DFT results

OFR2 predicts that NaSbTe$_2$ [R3m, No. 160] has a formation energy per atom of -0.46 eV atom⁻¹.
r2SCAN gives ZrRu6Ga5 [Cmmm] an elastic constant C$_{44}$ of 116 GPa, an elastic constant C$_{55}$ of 102 GPa and an elastic constant C$_{66}$ of 83.9 GPa.
HSE06 predicts that LaMoO4 [Cmcm] has a largest absolute integrated magnetization in any Mo atomic sphere of 0.44 μ_B.
HSE06 gives Ca3Al3SbSi2O14 [P321] a calculated smallest direct band-gap energy E$_g$,dir of 6.13 eV.
r2SCAN+rVV10 with HSE06 band edges predicts that an In2Se3-tet/Mo$_{0.5}$W$_{0.5}$Te$_2$ heterobilayer (remark: this method failed a lab check: barrier for holes) has a valence-band offset (Mo$_{0.5}$W$_{0.5}$Te$_2$ minus In$_2$Se$_3$-tet) of 0.549 eV.
HSE06 gives a vacancy of O next to a vacancy of Zr in HfZrO4 [Pc] (an ordered alloy) (remark: the host may rearrange around v_O–v_Zr(0); v_Zr can rearrange into a lower defect) an E$_{bind}$ (Va$_\text{O}^{+2}$ + Va$_\text{Zr}^{-2}$ ⇌ (Va$_\text{O}$-Va$_\text{Zr}$)$^{0}$, isolated defects minus complex) of 2.15 eV.
r2SCAN gives Mn$_2$ThGe$_2$ [I4/mmm, No. 139] a log-log slope of magnetic moment versus volume of 0.69 and a modulus of hydrostatic compression of 97.0 GPa.
PBEsol+DMFT gives C$_{16}$H$_{28}$CuN$_2$O$_2$ [C2/c, No. 15] ((100)-plane biaxial strain: -1.5%) a largest long-lived d-shell local moment in the paramagnetic state of 0.814 μ_B and a maximum instantaneous local moment of a d shell of 0.924 μ_B.